Computed values

We ran DFT-r2SCAN on Hf<sub>2</sub>Ni<sub>3</sub>Si<sub>4</sub> (Cmce) and found that its average Bader volume of Hf is 13.1 Å^3, its average Bader volume of Ni is 12.7 Å^3 and its average Bader volume of Si is 13.8 Å^3.
When Ba<sub>2</sub>Co<sub>3</sub>IrAs<sub>4</sub> (C222) is calculated with DFT-PBEsol (remark: doubtful: it relaxed to a cell whose proportions differ from the given one's by over 8%), the K<sub>0</sub> is 85 GPa.
When Ca<sub>5</sub>Al<sub>2</sub>Si<sub>2</sub>N<sub>8</sub> (Pbcn) is calculated with DFT-r2SCAN, the peak center of the strongest Raman line is 280 cm-1, the percentage of the total Raman spectral area in the strongest line is 9, the differential Raman cross section per unit volume of the strongest line is 27 ×10⁻⁹ per cm per sr, the total Raman scattering efficiency S is 290 ×10⁻⁹ per cm per sr and the average ion-clamped dielectric constant is 4.77.
When Rb2MgGeTe4 (I-42m) (-1.6% biaxial strain in the (100) plane) is calculated with DFT-PBEsol, the frequency of the lowest Γ-point optical mode (negative values denote imaginary frequencies) is 40.83 cm-1.
We ran DFT-r2SCAN on FePt2Hg (P4/mmm) (on the lattice of FePt2Zn) and found that its net magnetization is 0.94 μ_B/atom.
We ran DFT-r2SCAN on SrWMoO<sub>7</sub> (P2<sub>1</sub>/c) (temperature: 300) and found that its highest principal lattice thermal conductivity (LTC) at room temperature from an r2SCAN phonon BTE calculation is 0.89 W/(m K), its isotropic average of the lattice thermal conductivity tensor at room temperature without isotopic disorder (phonon Boltzmann equation, r2SCAN meta-GGA) is 0.76 W/(m K), its four-phonon (4ph) share of scattering among the phonons responsible for heat transport at room temperature from the Peierls–Boltzmann equation in r2SCAN is 32.3 %, its MFP below which phonons contribute 50% of κ<sub>lat</sub> at room temperature (r²SCAN, BTE) is 3.2 nm, its lattice thermal conductivity κ<sub>a</sub> at room temperature from r2SCAN BTE calculations is 0.87 W/(m K) and its κ<sub>lat</sub>,b (300 K, BTE, r2SCAN) is 0.66 W/(m K).
When Rb<sub>6</sub>PbBr<sub>8</sub> (R-3) is calculated with r2SCAN+rVV10, the Bader partial charge averaged over Rb sites is 0.84 e, the Bader partial charge averaged over Pb sites is 1.17 e and the Bader partial charge averaged over Br sites is -0.78 e.
We ran DFT-r2SCAN on Mg2SeS (P3m1) and found that its vibrational contribution to the free energy at 50 K is 40 meV/atom, its vibrational contribution to the free energy at 100 K is 37 meV/atom, its vibrational contribution to the free energy at 200 K is 22 meV/atom, its vibrational contribution to the free energy at 298 K is -3 meV/atom, its vibrational contribution to the free energy at 600 K is -122 meV/atom and its vibrational contribution to the free energy at 1000 K is -337 meV/atom.